DFT results

hexagonal CuAlSe2 (P63/mmc); PBEsol; unit cell volume: 173.2 Å³; number of atoms in the cell: 8; volume per atom: 21.65 Å³
tetragonal Sc2InN3 (I4/mmm); PET-OMAD-S (machine-learned potential); conventional cell volume (Z = 2): 139.6 Å³
Zn2AsBr (R3m); PET-OMat-S (machine-learned potential) (remark: doubtful: it relaxed to a cell whose proportions differ from the given one's by over 8%); unit cell volume (hexagonal axes, Z = 3): 342.8 Å³; volume per atom: 28.57 Å³
perovskite LuCrO3; PBE+U; conventional cell volume (20 atoms): 218.8 Å³
tetragonal RbNa2VO4 (I-42m); PBEsol; cell volume: 250.0 Å³; number of formula units Z: 2; volume per atom: 15.62 Å³
orthorhombic SrCaIrPtSn4 (Amm2); HSE06; unit cell volume (16 atoms): 375.6 Å³
hexagonal YNi3Au2 (P6/mmm); HSE06; unit cell volume: 96.15 Å³; number of formula units Z: 1; volume per atom: 16.03 Å³
triclinic PbHgHF6 (P1); r2SCAN; unit cell volume (9 atoms): 125.3 Å³; volume per atom: 13.92 Å³
trigonal Cd5HgZn2Se8 (P3m1); SevenNet-l3i5+D3(BJ) (machine-learned potential); unit cell volume: 437.6 Å³; number of formula units Z: 1; volume per atom: 27.35 Å³
monoclinic TiZr5 (C2/m); HISS (remark: doubtful: it relaxed to a cell whose proportions differ from the given one's by over 8%); volume of the unit cell: 273.3 Å³; number of atoms in the cell: 12
monoclinic Sn3Si3P8 (Pm); PET-OMAD-S (machine-learned potential); unit cell volume: 319.6 Å³; number of formula units Z: 1; volume per atom: 22.83 Å³
rhombohedral GeI3 (R-3); PET-OMAD-S+D3(BJ) (machine-learned potential); unit-cell volume (hexagonal axes): 880.1 Å³; number of formula units Z: 6
KReO4 (I41/amd); r2SCAN+rVV10; unit cell volume: 448.3 Å³; number of formula units Z: 4
tetragonal GeSnSTe (P4/mmm); r2SCAN; unit cell volume: 105.5 Å³; number of formula units Z: 1
FeCoPt (Cmcm); MACE-MPA-0 (machine-learned potential); cell volume V (12 atoms): 157.0 Å³
trigonal Fe2CrO3F3 (P-3); r2SCAN+U; volume of the unit cell (18 atoms): 206.8 Å³; volume per atom: 11.49 Å³